Computed values

UGeMoO6 (P42nm, No. 102) / r2SCAN+U / site moments (U): 1.00 μB / site moments (Mo): 1.71 μB